DFT results

| Crystal | Symmetry | Theory | Predicted position of the Eu(II) 5d state below the host CB edge [eV] |
|---|---|---|---|
| potassium tetrafluoroaluminate (KAlF$_4$) | P4/mbm | r2SCAN+U, at the ground state's structure | 1.38 |